Crystal; Space group; Method; Remark; Result
Nb2 V1 W3; P4/mmm; PBEsol; -; "cell volume (Z = 1) 94.39 Å³; volume per atom 15.73 Å³"
Ga4 S3 Te3; Immm; LDA; -; "volume of the conventional unit cell 420.5 Å³; number of formula units Z 2"
cadmium metatitanate (CdTiO3); I4/mcm; PBEsol; -; "unit cell volume 220.5 Å³; number of formula units Z 4"
Ge2 Ni3 Si1 Ti3; Imm2; SevenNet-l3i5 (machine-learned potential); -; conventional cell volume (Z = 2) 263.7 Å³
chromium thiobromide (CrSBr); Pmmn; rev-vdW-DF2; -; cell volume V (Z = 2) 132.3 Å³
B5 N2 P2 Sb1; R3m; N12; doubtful: it relaxed to a cell whose proportions differ from the given one's by over 8%; "unit cell volume (hexagonal axes) 303.8 Å³; number of atoms in the cell 30; volume per atom 10.13 Å³"
anti-Ruddlesden–Popper Ba4As2O; I4/mmm; HSEsol; -; "unit cell volume 445.1 Å³; number of atoms in the cell 14"
Si4ON5H; Cm; r2SCAN+rVV10; -; unit-cell volume (Z = 2) 237.2 Å³
MgAu2SnSe3Te; Cm; PET-OMat-S (machine-learned potential); -; unit-cell volume (16 atoms) 468.9 Å³
Nb1 Ta3; P42/mmc; HSE06; -; "unit cell volume 148.0 Å³; number of formula units Z 2"
Ga2 Ge2 Y1; P-3m1; PBEsol; -; "cell volume V (Z = 1) 102.9 Å³; volume per atom 20.58 Å³"
stannite-type copper zinc tin selenide; -; GAM; -; unit cell volume (Z = 2) 408.3 Å³
Y5Si3; P63/mcm; revTPSS; -; "unit cell volume 388.8 Å³; number of formula units Z 2"
Al6 Mo1 Nb1; P4/mmm; mBEEF; -; "conventional cell volume 121.1 Å³; number of atoms in the cell 8"
titanium(III) oxyfluoride (TiOF); P4/mmm; r²SCAN; -; "unit cell volume 32.07 Å³; number of atoms in the cell 3"
Ag3 Ge1 La3 Si2; P-62m; PET-OMat-S (machine-learned potential); -; "cell volume 210.1 Å³; number of formula units Z 1"
Al1 B1 In2 Sb4; Pm; PET-MAD-S 1.6 (machine-learned potential); -; "unit cell volume 230.5 Å³; number of formula units Z 1"
vanadium(IV) oxide (VO2); Pbcn; MACE-MPA-0 (machine-learned potential); -; "unit cell volume 123.4 Å³; number of formula units Z 4; volume per atom 10.29 Å³"
Al1 Cu2 Fe4 Hf4 In3 Rh2; Fmm2; HSE06; "not the ground state; doubtful"; "unit-cell volume 1054 Å³; number of formula units Z 4"
Ga1 In3 N2 P1 Sb1; Cm; PET-OMAD-S (machine-learned potential); -; unit cell volume (Z = 2) 328.9 Å³
Ba1 Cl6 Pd1; R-3m; PET-OMat-S+D3(BJ) (machine-learned potential); -; "unit cell volume (hexagonal axes) 605.2 Å³; number of atoms in the cell 24; volume per atom 25.22 Å³"
Cu2 La1 Si1; R-3m; PBE; -; "unit-cell volume (hexagonal axes) 228.2 Å³; number of formula units Z 3; volume per atom 19.02 Å³"
Ir1 N4 Zr6; Cmcm; r²SCAN; -; "cell volume V (44 atoms) 629.6 Å³; volume per atom 14.31 Å³"
Al2 O9 Sc3 Ti1; P-3m1; r²SCAN; -; "cell volume 152.8 Å³; number of atoms in the cell 15"
ZrAl3-type Pd3Tl; I4/mmm; r²SCAN; -; unit cell volume (16 atoms) 264.5 Å³
Mo2 Nb1 Ti1; Fm-3m; r²SCAN; -; "cell volume (16 atoms) 258.9 Å³; volume per atom 16.18 Å³"
CaZn3O4; P3m1; rigid-ion Morse (force field); -; "unit cell volume 105.5 Å³; number of atoms in the cell 8"
Al2 Bi1 La1 O6; P4/nbm; SevenNet-l3i5 (machine-learned potential); -; "unit cell volume 221.4 Å³; number of atoms in the cell 20; volume per atom 11.07 Å³"
Al3 P3 S3 Tl2; Pm; PBEsol; -; "cell volume V (11 atoms) 257.3 Å³; volume per atom 23.39 Å³"
Cd1 Cs4 Mg1 Sn2; C2/m; PBEsol; -; "unit cell volume 714.2 Å³; number of formula units Z 2; volume per atom 44.64 Å³"
HgZnSSe; P3m1; r²SCAN; -; "unit-cell volume 194.3 Å³; number of formula units Z 2"
ordered InAs0.5Sb0.5; P3m1; PET-OMAD-S (machine-learned potential); -; unit cell volume (12 atoms) 376.6 Å³